BiCrF5 [C2/c] | hybrid DFT (HSE06) | max abs(m) in Cr atomic spheres 3.11 Bohr magnetons
AlTi4S8 [R-3m] | hybrid DFT (HSE06) | max abs(m) in Ti atomic spheres 0.95 Bohr magnetons
Ga2Al3O8 [C2/m] | hybrid DFT (HSE06) | max abs(m) in O atomic spheres 0.19 Bohr magnetons
Ti6VO12 [P-1] | hybrid DFT (HSE06) | max abs(m) in V atomic spheres 1.51 Bohr magnetons | max abs(m) in Ti atomic spheres 0.69 Bohr magnetons
RbIrWO6 [Imma] | hybrid DFT (HSE06) | max abs(m) in Ir atomic spheres 0.81 Bohr magnetons
AgNiF6 [R-3] | hybrid DFT (HSE06) | max abs(m) in Ni atomic spheres 1.42 Bohr magnetons | max abs(m) in Ag atomic spheres 0.87 Bohr magnetons | max abs(m) in F atomic spheres 0.20 Bohr magnetons
FeHfSbO6 [P42nm] | hybrid DFT (HSE06) | max abs(m) in Fe atomic spheres 4.10 Bohr magnetons
NaV3(PO4)3 [Ima2] | hybrid DFT (HSE06) | max abs(m) in V atomic spheres 1.86 Bohr magnetons
SrCu3Sn4O12 [Im-3] | hybrid DFT (HSE06) | max abs(m) in Cu atomic spheres 0.75 Bohr magnetons
TlAgFe2Br8 [C2/m] | hybrid DFT (HSE06) | max abs(m) in Fe atomic spheres 3.91 Bohr magnetons | max abs(m) in Br atomic spheres 0.14 Bohr magnetons
Na2PaMoO6 [C2/m] | hybrid DFT (HSE06) | max abs(m) in Mo atomic spheres 0.50 Bohr magnetons
Li2Mn3F8 [P-1] | hybrid DFT (HSE06) | max abs(m) in Mn atomic spheres 4.24 Bohr magnetons